First-principles data

[r²SCAN+rVV10] Cs2Hg5Cd (Amm2): spin polarization of the current (negative for minority spin) = 0.0 %, plasma frequency anisotropy ωp,max/ωp,mid = 2.0
[DFT (r2SCAN)] Mn2Pt4P (I4/mmm): spin polarization of the current (negative for minority spin) = 0.0 %, smallest principal plasma frequency = 3.39 eV, plasma frequency maximized over polarization directions = 4.12 eV, ρλ product = 21.2 10⁻¹⁶ Ω m², product of bulk resistivity and mean free path along the most favourable axis = 19.6 10⁻¹⁶ Ω m², (ρλ)_max (worst axis) = 25.4 10⁻¹⁶ Ω m²
[DFT-PBEsol] BC3Ta3V (Cmcm): spin polarization of the current (negative for minority spin) = 0.0 %, ħω_p,max − ħω_p,min = 3.48 eV
[r²SCAN+rVV10] F3Li8O (R-3m): spin polarization of the current (negative for minority spin) = 0.0 %
[DFT (r2SCAN)] CaO2Zr (R-3m): spin polarization of the current (negative for minority spin) = 0.0 %, smallest principal plasma frequency = 1.37 eV, plasma frequency maximized over polarization directions = 5.17 eV, ρλ product = 19.2 10⁻¹⁶ Ω m², product of bulk resistivity and mean free path along the most favourable axis = 13.4 10⁻¹⁶ Ω m², (ρλ)_max (worst axis) = 146.9 10⁻¹⁶ Ω m²
[DFT (r2SCAN)] NaLa2Zn5Br2 (R-3m): spin polarization of the current (negative for minority spin) = 0.0 %, smallest principal plasma frequency = 0.17 eV, plasma frequency maximized over polarization directions = 2.89 eV, ρλ product = 49.9 10⁻¹⁶ Ω m², product of bulk resistivity and mean free path along the most favourable axis = 33.3 10⁻¹⁶ Ω m², RMS Fermi velocity vF,rms = 5.04 10⁵ m/s